First-principles data

Formula & Symmetry & System & Functional & Result & observed \\
\hline
BeCdSi₂P₄ & I-4 & - & PET-OMAD-S (machine-learned potential) & softest optical mode frequency at q = 0 (negative if unstable) 99.64 cm⁻¹; directionally averaged linear coefficient of thermal expansion (CTE) at 300 K 3.493 10⁻⁶/K; Grüneisen parameter at 300 K 0.509; Cp at 300 K 162.32 J/(mol K); absolute entropy at 298.15 K 173.92 J/(mol K) & - \\
In4PAsN2 & P-42m & - & GGA-PBEsol & softest optical mode frequency at q = 0 (negative if unstable) 66.90 cm⁻¹; directionally averaged linear coefficient of thermal expansion (CTE) at 300 K 4.407 10⁻⁶/K; Grüneisen parameter at 300 K 0.647; Cp at 300 K 176.24 J/(mol K); absolute entropy at 298.15 K 245.20 J/(mol K) & - \\
NiAl & Pmmn & - & PET-OMAD-S (machine-learned potential) & softest optical mode frequency at q = 0 (negative if unstable) 127.0 cm⁻¹; directionally averaged linear coefficient of thermal expansion (CTE) at 300 K 13.43 10⁻⁶/K; Grüneisen parameter at 300 K 1.911; Cp at 300 K 45.48 J/(mol K); absolute entropy at 298.15 K 50.86 J/(mol K) & NiAl (CsCl type, Pm-3m): standard entropy 12.93 cal/(mol K) (298 K); NiAl (Pm-3m): linear thermal expansion coefficient 14.5 10⁻⁶/K (mean up to 600 C), heat capacity 10.984 cal/(mol K) (298 K) \\
Cd₂AgInS₄ & Cm & - & r²SCAN & softest optical mode frequency at q = 0 (negative if unstable) 27.32 cm⁻¹; directionally averaged linear coefficient of thermal expansion (CTE) at 300 K 3.142 10⁻⁶/K; Grüneisen parameter at 300 K 0.354; Cp at 300 K 185.60 J/(mol K); absolute entropy at 298.15 K 301.92 J/(mol K) & - \\
B₂PSb & R3m & - & PET-OMAD-S (machine-learned potential) & softest optical mode frequency at q = 0 (negative if unstable) 139.8 cm⁻¹; directionally averaged linear coefficient of thermal expansion (CTE) at 300 K 3.702 10⁻⁶/K; linear thermal expansion coefficient perpendicular to the c axis at 300 K 6.384 10⁻⁶/K; αc at 300 K -1.662 10⁻⁶/K; Grüneisen parameter at 300 K 0.725; Cp at 300 K 69.28 J/(mol K) & - \\
orthorhombic FeS₂ & - & at 8 gigapascals & GGA-PBEsol & softest optical mode frequency at q = 0 (negative if unstable) 216.2 cm⁻¹; directionally averaged linear coefficient of thermal expansion (CTE) at 300 K 5.634 10⁻⁶/K; Grüneisen parameter at 300 K 1.367; Cp at 300 K 59.10 J/(mol K); absolute entropy at 298.15 K 47.10 J/(mol K) & FeS2 (Pa-3) at ambient pressure: Grüneisen parameter 1.47 (298 K, from measured expansion, compressibility, heat capacity); FeS2 (marcasite, Pnnm) at ambient pressure: heat capacity 62.39 J/(mol K), standard entropy 53.9 J/(mol K) (298 K); FeS2 (pyrite, Pa-3) at ambient pressure: linear thermal expansion coefficient 9.25 10⁻⁶/K \\
Hf₂MnIr & Fm-3m & - & GGA-PBEsol & softest optical mode frequency at q = 0 (negative if unstable) 157.4 cm⁻¹; directionally averaged linear coefficient of thermal expansion (CTE) at 300 K 6.608 10⁻⁶/K; Grüneisen parameter at 300 K 1.680; Cp at 300 K 96.64 J/(mol K); absolute entropy at 298.15 K 137.56 J/(mol K) & - \\
SrAg₂Se₂ & P-3m1 & - & r²SCAN & softest optical mode frequency at q = 0 (negative if unstable) 50.37 cm⁻¹; directionally averaged linear coefficient of thermal expansion (CTE) at 300 K 20.31 10⁻⁶/K; linear thermal expansion coefficient perpendicular to the c axis at 300 K 22.78 10⁻⁶/K; αc at 300 K 15.37 10⁻⁶/K; Grüneisen parameter at 300 K 1.980; Cp at 300 K 126.35 J/(mol K) & - \\